DFT results

| Compound | Symmetry | System | Functional | Remark | Result |
|---|---|---|---|---|---|
| YPu2F11 | Ibam | - | r2SCAN+U | - | formation energy -4.02 eV atom⁻¹ |
| UCaBa₂O₆ | P2₁/c, #14 | - | DFT-r2SCAN | - | rms vibrational amplitude of U in the a direction at 298 K 0.060 angstrom; rms vibrational amplitude of U in the b direction at 298 K 0.061 angstrom; square root of the c-axis mean-square displacement (MSD) of U at 298 K 0.062 angstrom; rms vibrational amplitude of O in the a direction at 298 K 0.109 angstrom; rms vibrational amplitude of O in the b direction at 298 K 0.120 angstrom; square root of the c-axis mean-square displacement (MSD) of O at 298 K 0.112 angstrom |
| InZn₃AgS₅ | P1, #1 | vacant sulfur site (VS), on the 1a site, fractional coordinates 0.39, 0.02, 0.99 | DFT-HSE06 | further charges may be stable | (2+/0) transition level above the valence band 0.85 eV; (2+/0) transition level below the conduction band 1.55 eV |
| Sn₃InSb(015) | Imma, #74 | - | r2SCAN+rVV10 | - | surface energy γ 0.61 J m-2 |